DFT results

DFT (r2SCAN) run on MoRuIr6Co4 [P-1] (remark: doubtful) finished: transverse elastic wave velocity in the polycrystal = 2.999 km s⁻¹, θD from elastic constants = 419.8 K
Stillinger-Weber (force field) run on ZnCd3STe3 [Cm] finished: transverse elastic wave velocity in the polycrystal = 2.040 km s⁻¹, θD from elastic constants = 218.3 K
PET-OMat-S (machine-learned potential) run on HfZrW2Ag2 [Imma] finished: transverse elastic wave velocity in the polycrystal = 2.054 km s⁻¹, θD from elastic constants = 260.4 K
MACE-MPA-0 (machine-learned potential) run on Ta2Ru6Al3Zn [I4mm] finished: transverse elastic wave velocity in the polycrystal = 3.256 km s⁻¹, θD from elastic constants = 442.0 K
HSE12 run on ZnInAlSeTe3 [P1] finished: transverse elastic wave velocity in the polycrystal = 1.942 km s⁻¹, θD from elastic constants = 204.8 K
DFT-PBEsol run on Fe2NiZnC [P4/mmm], using the Fe2NiZnN cell parameters finished: transverse elastic wave velocity in the polycrystal = 3.463 km s⁻¹, θD from elastic constants = 528.4 K
DFT-PBEsol run on WMoRu2 [Pmmm] finished: transverse elastic wave velocity in the polycrystal = 3.132 km s⁻¹, θD from elastic constants = 428.2 K
MACE-MPA-0 (machine-learned potential) run on W3Mo6MnCr2 [Imm2] finished: transverse elastic wave velocity in the polycrystal = 3.121 km s⁻¹, θD from elastic constants = 424.3 K
DFT-PBEsol run on In4GaP5 [I-4] finished: transverse elastic wave velocity in the polycrystal = 2.752 km s⁻¹, θD from elastic constants = 315.6 K
DFT-PBEsol run on MgCdZnSe3 [P1] finished: transverse elastic wave velocity in the polycrystal = 1.969 km s⁻¹, θD from elastic constants = 224.0 K, hole eff. mass (directional harmonic avg.) = 0.290 mₑ
DFT-PBEsol run on AgHg2InTeSe3 [Cm] finished: transverse elastic wave velocity in the polycrystal = 1.423 km s⁻¹, θD from elastic constants = 154.7 K
DFT (r2SCAN) run on Ga2Al4AsSb5 [P3m1] finished: transverse elastic wave velocity in the polycrystal = 2.754 km s⁻¹, θD from elastic constants = 299.1 K
DFT-PBEsol run on Sc2NiBi [Amm2] finished: transverse elastic wave velocity in the polycrystal = 2.449 km s⁻¹, θD from elastic constants = 297.1 K
DFT-PBEsol run on CrPtPd6 [P4/mmm] finished: transverse elastic wave velocity in the polycrystal = 2.362 km s⁻¹, θD from elastic constants = 324.8 K
PET-MAD-S 1.6 (machine-learned potential) run on K2PbBiSb [Ima2] finished: transverse elastic wave velocity in the polycrystal = 1.121 km s⁻¹, θD from elastic constants = 105.9 K
DFT (r2SCAN) run on Pt4Al7Sn [P-43m] finished: transverse elastic wave velocity in the polycrystal = 2.214 km s⁻¹, θD from elastic constants = 284.7 K